First-principles data

With DFT (r2SCAN), we obtain for SmFeO3 (space group R3c) a unit cell volume (hexagonal axes, 30 atoms) of 349.5 Å³.

Calculations on CaGeTe2 (space group C2/m) with DFT (r2SCAN) yield a unit cell volume of 239.5 Å³, a number of atoms in the cell of 8 and a volume per atom of 29.94 Å³.

With r2SCAN+rVV10, we obtain for Ba2CuAuSb2 (space group P-6m2) a unit cell volume (Z = 1) of 178.9 Å³ and a volume per atom of 29.81 Å³.

Calculations on C6Al2Cl10N2Se4 (space group P-1) with PET-MAD-S 1.6+D3(BJ) (machine-learned potential) yield a unit cell volume (Z = 1) of 559.8 Å³ and a volume per atom of 23.32 Å³.